First-principles data

Rb3DySc2Se6 (C2/m) was studied in r2SCAN+rVV10, where its volume equals 28.1 Å^3/atom.